Simulation summary

Q: What does hybrid DFT (HSE06) give for ordered Ge<sub>0.75</sub>Si<sub>0.25</sub> in P2<sub>1</sub>/m?
A: The d<sub>min</sub> (non-H atoms only) is 2.386 Å.